Compound  Symmetry  Case  Method  Remark  Result
Ni3PtFe2Cr4  #99  -  DFT-PBEsol  doubtful  density ρ 10.13 g/cm^3; mean nearest-neighbour distance 2.422 Å; cell parameter a 2.937 Å; unit-cell parameter c 13.13 Å; mean first-shell distance at the Cr site 2.568 Å
Al7Ag2Ca3  #166  -  DFT-r2SCAN  -  ρλ along the worst axis 26.5 ×10⁻¹⁶ Ω m²
MoSr2OS3  #1  -  DFT-r2SCAN  -  density ρ 4.23 g/cm^3; signed distance to the hull of all other phases (positive above) 112 meV per atom; atomisation energy per atom 4.97 eV/atom
RuTb2Ge2  #12  -  DFT-r2SCAN  -  free-carrier plasma frequency 1.98 eV; root-mean-square Fermi velocity 2.35 ×10⁵ m/s; resistivity–mean free path product (ρλ) 32.5 ×10⁻¹⁶ Ω m²; minimum plasma frequency 1.66 eV; ħω_p (max) 2.20 eV; resistivity scaling figure of merit ρλ for the best axis 25.3 ×10⁻¹⁶ Ω m²
VCeCa2O6  #14  -  r2SCAN+U  -  magnetization M 0.00 μB per atom
Ce2Ir7  R-3m  -  DFT-r2SCAN  -  net spin moment μS from a spin-orbit calculation 0.22 μB per formula unit
AuMn2Ti3  #123  -  DFT-r2SCAN  -  width of the energy range where the principal components of Re ε differ in sign 0.00 eV; mean ε2 over 800–2500 nm (interband only, no Drude term) 42
K2N4O3  #26  -  r2SCAN+rVV10  -  cell volume per atom 14.8 Å³ per atom
ZrAg2Cs2Se2S2  #5  -  r2SCAN+rVV10  -  effective mass of holes at an angle of 9° to [10−1] 0.54 m0; effective mass of holes at an angle of 9° to [101] 0.77 m0
KGeTaS5  P-1  -  DFT-r2SCAN  -  C24 2.6 GPa; C25 -3.2 GPa; C26 14.9 GPa; C34 4.1 GPa; C35 -13.8 GPa; C36 -1.6 GPa
Cr2Sc2Ba3As2O5  #139  neutral As vacancy (VAs), As-rich  DFT-r2SCAN  -  E_form 2.97 eV
Co4FeMn5  #123  -  DFT-PBEsol  -  ΔHf 0.04 eV/atom
SnAg2CaS4  #121  -  r2SCAN+rVV10 and r2SCAN  -  average ħω_LO 35 meV
Y0.625Bi0.375VO4  I41/amd  random alloy  DFT-HSE06  -  computed band gap 4.16 eV
InY2SbO7  #74  -  DFT-r2SCAN  -  peak center of the strongest Raman line 493 cm⁻¹; percentage of the total Raman spectral area in the strongest line 27; scattering efficiency per unit path length and solid angle of the strongest Raman peak 110 ×10⁻⁹ per cm per sr; Raman scattering efficiency integrated over the whole spectrum 400 ×10⁻⁹ per cm per sr; average ion-clamped dielectric constant 4.02
SiSeS  #65  H interstitial defect (H_{i})  DFT-HSE06  -  (+/-) defect level above the top of the valence band 1.80 eV; (+/-) defect level below the bottom of the conduction band 1.24 eV
MnNi5  Cmmm  -  AM05  -  density of states within about 0.2 eV of the Fermi energy 1.227 states/eV per atom; spin polarization P close to the Fermi level -33.74 %; largest local spin magnetic moment μ_spin 3.181 μB
Al3ScN4  #8  Sc antisite on the Al site (ScAl), site 2a at 0.75 0 0.42  DFT-HSE06  -  (0/-) defect level above the top of the valence band 4.99 eV; (0/-) defect level below the bottom of the conduction band 0.04 eV
BN  -  Ti hopping between interstitial positions, zinc-blende, q = +2  CCSD(T) embedded in RPA+  this method missed its lab check  Em (3D) 0.91 eV
BaBO3  #1  -  DFT-r2SCAN  without LO-TO splitting  highest-frequency Γ mode without LO–TO splitting 1423 cm⁻¹
NbFe2S3  #11  -  r2SCAN+rVV10  -  distance between the nearest iron and sulfur atoms 2.31 Å; distance between the nearest niobium and sulfur atoms 2.41 Å
PtMoNb2  #71  -  SG4  -  cell volume per atom 16.3 Å³ per atom
ZrAg2CaF8(100) surface  #82  outermost layer F, subsurface F and 2 F  DFT-r2SCAN  -  shift of the outer F atoms toward the vacuum, relative to the slab midplane -0.31 Å
HfS2O8  #62  -  DFT-r2SCAN  -  Hf-site Vzz -9.76 ×10²¹ V/m²; asymmetry parameter η of the Hf EFG tensor 0.78; absolute value of the nuclear quadrupole coupling constant of hafnium 795 MHz; highest ν_NQR(Hf) 159 MHz